Simulation summary

When the (110) facet of Ti2Ni [Fd-3m, #227] (top layer Ti2Ni, then Ti) is calculated with r2SCAN meta-GGA, the work function Φ is 3.86 eV. We ran HSE06 hybrid DFT on Cl on O's site in Sr3SiO [Pnma] and found that its (+1/0) CTL above the VBM is 0.70 eV and its (+1/0) CTL below the CBM is 0.00 eV. When FeSb2 [I4/mcm, #140] is calculated with r2SCAN meta-GGA, the magnetization is 0.50 T and the spin polarisation at the Fermi level is -26 %. We ran r²SCAN+rVV10 on Y3Sb2P [P-3m1] and found that its NN Y–P separation is 2.89 angstrom and its NN Y–Sb separation is 3.05 angstrom. When Mg2Au9Zn3 [C222, #21] is calculated with r2SCAN meta-GGA, the unscreened Drude plasma frequency ħω_p is 6.23 eV, the lowest principal unscreened plasma frequency is 5.82 eV, the plasmonic quality factor −ε_1/ε_2 at 633 nm is 1.4, the fraction of incident sunlight absorbed by an opaque specimen is 22 %, the visible transmittance T_vis at a film thickness of 10 nm is 26 % and the spectral extent of optical hyperbolicity is 0.00 eV. We ran HSE06 hybrid DFT on chlorine on the oxygen site (ClO) in glassy Zn20Sn20O60 (at.%) (remark: this method failed its lab check; a learned potential made the glass; only 3 of 6 sites gave a value; often metastable; the carrier often lies away from the defect) and found that its standard deviation over sites of the +1/0 transition level above the valence band edge is 0.02 eV. We ran GGA-PBEsol on Sn3Ge4C [P3m1] (+2% uniaxial strain along [0001]) and found that its lowest ω_opt(Γ) (< 0 if imaginary) is 34.79 cm^-1. When double perovskite Sr2YTaO6 (at 12 GPa) is calculated with r2SCAN meta-GGA, the unit cell dimension a is 5.687 angstrom, the length of lattice vector b is 5.755 angstrom, the unit cell dimension c is 9.859 angstrom, the mass per unit volume is 6.806 g cm⁻³, the avg. NN distance r_NN is 2.087 angstrom and the shortest Sr–X distance (X in the first shell) is 2.436 angstrom.